DFT results

monoclinic strontium cobalt ruthenium oxide SrCoRuO5 (P21/c, #14) | r²SCAN | volume per atom: 12.2 Å³/atom
monoclinic cesium thorium chloride Cs2ThCl8 (C2/m, #12) | r2SCAN+rVV10 | volume per atom: 35.0 Å³/atom
tetragonal scandium titanium zinc carbide Sc2TiZnC (P4/mmm, #123) | r²SCAN | volume per atom: 16.8 Å³/atom
monoclinic CuFeAsI (C2/m, #12) | r2SCAN+rVV10 | volume per atom: 20.5 Å³/atom